We ran DFT (r2SCAN) on LiHgPO4 [P-421m] and found that its Bader partial charge averaged over Li sites is 0.90 e, its Bader partial charge averaged over Hg sites is 1.20 e, its Bader partial charge averaged over P sites is 3.86 e and its Bader partial charge averaged over O sites is -1.49 e.

We ran r2SCAN+rVV10 on 6H-CdI2 [P-3m1] and found that its B/G ratio is 1.97, its v_l is 2.36 km s⁻¹, its shear-wave speed c_s is 1.30 km s⁻¹, its average acoustic velocity is 1.44 km s⁻¹, its Debye temperature is 130 K and its minimum lattice thermal conductivity is 0.25 W m-1 K-1. Experimentally, CdI2 (CdI2 type, P-3m1) has a longitudinal speed of sound of 2.312 km/s (298 K, Hill average of single-crystal elastic constants, Brillouin scattering), a transverse speed of sound of 1.224 km/s (298 K, Hill average of single-crystal elastic constants, Brillouin scattering) and a Debye temperature of 123.7 K (298 K, from elastic constants, Hill average of single-crystal elastic constants, Brillouin scattering).

We ran hybrid DFT (HSE06) on Ge on Al's site in amorphous MgAl2O4 (remark: this method missed its lab check; a learned potential made the glass; often inside a band) and found that its spread (1σ) across sites of the vertical defect level above E_v for charge 0 to -1 is 0.42 eV.

When CaB2C2 [Pnnm] is calculated with DFT (r2SCAN), the volume is 11.0 A^3/atom.

We ran DFT (r2SCAN) on the Gd-Ni-Al compound Gd2Ni2Al [Immm] (remark: the magnetic order is undecided) and found that its total magnetic moment per atom is 0.00 Bohr magnetons per atom.

When Ag3Mn4ZrO12 (silver manganese zirconium oxide) [Im-3] is calculated with hybrid DFT (HSE06), the largest absolute integrated magnetization in any Mn atomic sphere is 3.12 μB, the largest absolute integrated magnetization in any Ag atomic sphere is 0.43 μB and the largest absolute integrated magnetization in any O atomic sphere is 0.16 μB.

We ran DFT (r2SCAN) on the Nb-Ni-Ga compound Nb6NiGa2 [P-62m] and found that its electron occupation of the 4p subshell per gallium atom is 2.3 and its centroid of the occupied Ga 4p PDOS (E_F = 0) is -2.51 eV.

We ran r2SCAN + SOC on VS2 (vanadium sulfide) [P-6m2] and found that its m_L(V) with spins along the c direction is -0.008 μB and its orbital moment per V atom (M ∥ a) is -0.004 μB.